{"formula": "Tl₂Hg₃S₄", "sg": "C2/c", "case": "on the r2SCAN+rVV10 structure", "xc": "LC-ωPBE", "calculated lowest direct bandgap [eV]": 6.68}
{"formula": "MnFePo₂", "sg": "Pccm", "xc": "HSE06", "calculated lowest direct bandgap [eV]": 1.53}